First-principles data

r²SCAN gives BiCuGe2S6 (C2/c) a density of 4.40 g/cm³.
HSE gives LaCm4N5 (I4) a theoretical gap of one spin of 1.78 eV.
r²SCAN predicts that V3Fe4 (R-3) has a shear modulus of 98.2 GPa, a Young's modulus of 235 GPa, a Poisson ratio of 0.20, a density of 7.14 g/cm³, a hydrostatic bulk modulus of 128 GPa and a universal anisotropy index of 0.04.
r²SCAN gives KNd2CuS4 (Cmcm) an elastic constant (C11) of 111 GPa, an elastic constant (C12) of 31.6 GPa, an elastic constant (C13) of 23.9 GPa, an elastic constant (C22) of 75.8 GPa, an elastic constant (C23) of 38.6 GPa and an elastic constant (C33) of 96.8 GPa.
r2SCAN+rVV10 with HSE06 band edges gives hexagonal GaN(11-20) deposited on orthorhombic Na3AgO2(001) a valence offset (film less substrate) of -0.39 eV and a conduction offset (film less substrate) of 0.51 eV.
r2SCAN+U gives K2Fe(CO3)(PO4) (P2_1/m) a theoretical band gap of 2.37 eV.
HSE predicts that orthorhombic palladium monogermanide has a formation energy of -0.54 eV per atom.
r2SCAN+SOC predicts that VMn2CoIr2Ga2 (P-4m2) has an orbital moments (spins along [110], Ga) of 0.002 μB.
r2SCAN with HSE06 band edges predicts that a Mg vacancy (VMg) in Ba2MgC6O6N6 (R-3) (Δμ from equilibrium with the host's decomposition products) (remark: further charges may be stable) has a formation energy with Fermi level at valence band top (charge -1) of 7.28 eV and a formation energy with Fermi level at valence band top (charge -2) of 8.84 eV.
r2SCAN shifted to the HSE06 gap predicts that OsAl2 (I4/mmm) has a refractive index at long wavelengths of 3.70, an electronic permittivity of 13.7, a refractive index at 589 nm of 4.26, a birefringence at long wavelengths of 0.129, a birefringence at 589 nm of 0.179 and an onset of direct absorption at 1 per μm of 2.11 eV.
r2SCAN+rVV10 predicts that CsMgSbCl6 (P312) has a formation energy of -1.74 eV per atom.
r2SCAN+rVV10 predicts that Cu2SiTe4 (I-42m) has a states at Fermi level with spin-orbit coupling of 0.46 per eV per atom.
r2SCAN+rVV10 gives the monoclinic HfTe3(001)/cubic Sc2O3(110) interface a shortest distance across of 3.19 Å and an interface dipole of -0.0692 eV.
r²SCAN gives Y4Rh9Si5 (R-3m) (remark: metallic, and in good metals electrons carry most of the heat) a bulk over shear modulus of 2.03, a longitudinal sound speed of 6.01 km/s, a transverse sound speed of 3.27 km/s, a mean sound speed of 3.65 km/s, a Debye temperature of 429 K and a minimum lattice thermal conductivity of 1.1 W/(m K).
r2SCAN+U shifted to the HSE06 gap gives Mg5FeO6 (C2/m) an onset of direct absorption at 1 per μm of 4.80 eV, a theoretical onset above band gap of 1.12 eV, an onset of direct absorption at 10 per μm of 5.90 eV, a direct absorption at 589 nm of 0.00 per μm and an efficiency of an ideal solar cell 0.5 μm thick by direct absorption of 0.1 %.
r²SCAN predicts that molybdenum borocarbide (Mo2BC) (Cmcm) has a colour CIELAB (L*) of 83, a colour CIELAB (a*) of 0.00, a colour CIELAB (b*) of 1 and a colour CIELAB (C*) of 1.
r²SCAN predicts that LaPdBeN (P4/nmm) has a colour CIELAB (L*) of 66, a colour CIELAB (a*) of 0.00, a colour CIELAB (b*) of -2 and a colour CIELAB (C*) of 2.
r²SCAN gives beryllium silicate (Be2SiO4) (I-4) (temperature: 300) a lattice thermal conductivity in its best direction at 300 K by the Boltzmann equation in r2SCAN of 85.88 W/(m K), a mean lattice thermal conductivity with one isotope of each element at 300 K by the Boltzmann equation in r2SCAN of 84.37 W/(m K), a share of the heat-carrying phonons' scattering that is by four-phonon collisions at 300 K by the Boltzmann equation in r2SCAN of 1.7 %, a free path beyond which half of the heat is carried at 300 K by the Boltzmann equation in r2SCAN of 98.2 nm, a lattice thermal conductivity along a at 300 K by the Boltzmann equation in r2SCAN of 85.88 W/(m K) and a lattice thermal conductivity along b at 300 K by the Boltzmann equation in r2SCAN of 85.88 W/(m K).
r²SCAN predicts that Sr5Al5Bi (P-6m2) has a states at the Fermi level per eV per atom of its element (Sr 4d) of 0.083, a states at the Fermi level per eV per atom of its element (Al 3p) of 0.081, a states at the Fermi level per eV per atom of its element (Bi 6s) of 0.016 and a states at the Fermi level per eV per atom of its element (Bi 6p) of 0.031.
r²SCAN gives CuInSb2S5 (Cmc2_1) a volume of 22.3 Å³ per atom.
r2SCAN+U shifted to the HSE06 gap predicts that Ca2MnTiO6 (I4/m) has a refractive index at 589 nm (across c) of 2.48 and a refractive index at 589 nm (along c) of 2.44.
r²SCAN predicts that ordered SrCu2Sb0.5As1.5 (P-4m2) has a states at the Fermi level per eV per atom of its element (Sr 4d) of 0.15, a states at the Fermi level per eV per atom of its element (Cu 3d) of 0.16, a states at the Fermi level per eV per atom of its element (Sb 5s) of 0.047, a states at the Fermi level per eV per atom of its element (Sb 5p) of 0.41, a states at the Fermi level per eV per atom of its element (As 4s) of 0.024 and a states at the Fermi level per eV per atom of its element (As 4p) of 0.42.
HSE06+SOC gives electrons in NaCl-type cesium iodide a highest power factor over relaxation time (with a coefficient of at least 100 microvolt per K, 300 K) of 2.4 ×10¹⁰ W/(m K² s) and a highest power factor over relaxation time (with a coefficient of at least 100 microvolt per K, 600 K) of 7.8 ×10¹⁰ W/(m K² s).
r²SCAN predicts that the Sc3GeSe2(103) surface (Immm) has a surface energy of 0.68 J/m².